Computed values

r2SCAN run on monoclinic La4CoPd [C2/c] finished: states at the Fermi level = 0.88 per eV per atom
r2SCAN+rVV10 shifted to the HSE06 gap run on monoclinic Rb8Au2O3 [C2/m] finished: calculated onset above band gap = 0.33 eV, onset of direct absorption at 10 per μm = 2.38 eV, direct absorption at 589 nm = 0.78 per μm, efficiency of an ideal solar cell 0.5 μm thick by direct absorption = 17.3 %
r2SCAN run on L12 Ni3Mn [Pm-3m] (remark: without LO-TO splitting) finished: top optical phonon = 299 cm-1
PET-OMat-S (machine-learned potential) run on cubic Pt3Rh [Pm-3m] finished: energy of formation = 0.0 eV/atom
r2SCAN+U + spin-orbit coupling run on hexagonal SrNiO3 [P63mc], conduction electrons finished: Seebeck coefficient at 300 K (doping 1e+18 per cm³) = -721 μV/K, Seebeck coefficient at 300 K (doping 1e+19 per cm³) = -523 μV/K, Seebeck coefficient at 300 K (doping 1e+20 per cm³) = -326 μV/K, Seebeck coefficient at 300 K (doping 1e+21 per cm³) = -142 μV/K
r2SCAN run on Pd6Ag2BP [R-3] finished: mean Bader basin volume (Pd) = 16.4 Å³, mean Bader basin volume (Ag) = 17.0 Å³, mean Bader basin volume (B) = 6.2 Å³, mean Bader basin volume (P) = 13.2 Å³
HISS run on orthorhombic FePt6Pd [Pmm2] finished: net moment = 0.8 μB/atom
r2SCAN+rVV10 run on Y3Ge5 (010)/TiGa3 (112) interface finished: work of separation = 1.79 J/m², shortest distance across = 2.61 Å, contact potential = -0.31 eV
r2SCAN+U run on Ba2Cu2CoAmO7 [Pmmm] finished: sizes of spin moments (with spin-orbit coupling, Co) = 2.01 μB, sizes of spin moments (with spin-orbit coupling, Am) = 4.96 μB, net spin moment (with spin-orbit coupling) = 7.44 μB per formula unit
r2SCAN run on triclinic Sm3(BO3)S3 [P-1], evaluated at temperature T = 300 K finished: frequency below which heat is carried (50%) = 46 cm-1, frequency below which heat is carried (90%) = 115 cm-1
r2SCAN+rVV10 run on tetragonal Cs5AgO2Se [P4/mmm] finished: shear modulus = 8.4 GPa, Young's modulus = 22.5 GPa, Poisson ratio = 0.34, density = 4.46 g/cm³, hydrostatic bulk modulus = 22.6 GPa, universal anisotropy index = 1.0
r2SCAN run on orthorhombic Y2Cu3Al5 [Ibam] finished: volume = 18 Å³/atom